With TM, we obtain for LaAgMg3In2 (P-4m2, no. 115) a volume of the unit cell of 170.7 Å³ and a number of atoms in the cell of 7.
With HISS+SOC, we obtain for InAl4Sb5 (I-4, no. 82) a volume of the unit cell of 599.3 Å³, a number of formula units Z of 2 and a volume per atom of 29.97 Å³.
With r²SCAN, we obtain for MgAgSb (F-43m) a volume of the unit cell (12 atoms) of 294.6 Å³ and a volume per atom of 24.55 Å³.
With r²SCAN, we obtain for FePdSe (P4/nmm, no. 129) a volume of the unit cell of 235.7 Å³ and a number of formula units Z of 4.